Calculated properties

Within r²SCAN+SOC, CaLaRu2Sn2 in P4mm is found to have a volume of 24.5 Å³ per atom.